Computed values

| crystal | space group | system | theory | remark | result |
|---|---|---|---|---|---|
| BeSnAsP | I212121 | Vac_As | r2SCAN with HSE06 band edges | - | transition level ε(0/+) measured from the VBM 0.47 eV; transition level ε(0/+) measured down from the CBM 0.91 eV; transition level ε(-/0) measured from the VBM 0.87 eV; transition level ε(-/0) measured down from the CBM 0.50 eV |
| Y3CuZn3 | C2/m | - | DFT-r2SCAN | - | electronic DOS at the Fermi energy 0.60 per eV per atom |
| YMgRh4Ga2 | P4/mmm | - | DFT-r2SCAN | - | ε2^inter(0.5 eV) 28; ε2^inter(0.75 eV) 30; ε2^inter(1 eV) 26; ε2^inter(1.25 eV) 25; ε2^inter(1.5 eV) 24; ε2^inter(2 eV) 23 |
| Sc2CoNiO6 | P21/c | - | DFT-HSE06 | - | maximum spin magnetic moment on a single atom 0.884 Bohr magnetons |
| SrY4Zn5 | P4/mmm | - | DFT-r2SCAN | - | avg. Bader vol. (Sr) 21.1 Å³; avg. Bader vol. (Y) 17.8 Å³; avg. Bader vol. (Zn) 29.1 Å³ |
| Fe2GeO4 | I41/a | - | r2SCAN+U and PBEsol+U | - | static k value 10.9 |
| Rb4CuAu3O8 | Cm | - | DFT-HSE06 | doubtful: two programs disagree under PBEsol | calculated direct gap Eg,dir 2.459 eV |
| Sr2AgF6 | Cmce | 300 K | DFT-r2SCAN | - | median phonon mean free path for heat conduction 43 nm; v_median of heat-carrying phonons 2.4 km s⁻¹; median τ of heat-carrying phonons 15 ps |